## MgZnSeTe [Cc, no. 9]
PBEsol results
unit cell volume: 435.3 Å³
number of formula units Z: 4

## CaGe2 [I4/mmm]
revTPSS results
unit cell volume (6 atoms): 129.3 Å³
volume per atom: 21.55 Å³